Simulation summary

Within r²SCAN+rVV10, Cd(0001) on LiNbO3(11−20) (lithium niobate structure) is found to have an interlayer distance at the interface of 2.53 Å.
Within r²SCAN+rVV10, Rh(111) on TiO2(101) (rutile structure) is found to have an interlayer distance at the interface of 1.72 Å.
the GeO2 (0001) (quartz type)/Ir (111) interface was studied in r²SCAN+rVV10, where its interlayer distance at the interface equals 2.98 Å.
Au(111) on Ga2O3(010) (β-gallia structure) was studied in r²SCAN+rVV10, where its interlayer distance at the interface equals 2.21 Å.
Within r²SCAN+rVV10, the rock salt-type LiF (001)/Ni (001) interface is found to have an interlayer distance at the interface of 2.38 Å.
Within r²SCAN+rVV10, the rock salt-type LiCl (110)/NiAl (110) interface is found to have an interlayer distance at the interface of 2.73 Å.
the Ga2O3 (100) (β-gallia type)/Pd (001) interface was studied in r²SCAN+rVV10, where its interlayer distance at the interface equals 2.26 Å.
Within r²SCAN+rVV10, the X2 oxyorthosilicate-type Y2SiO5 (001)/Co (0001) interface is found to have an interlayer distance at the interface of 1.48 Å.